CuBS2 (I-42d) by PBEsol -> unit-cell volume 220.5 Å³, number of formula units Z 4, volume per atom 13.78 Å³
Ti2TaVC4 (R-3m) by HSE06 -> cell volume V (hexagonal axes, 24 atoms) 237.7 Å³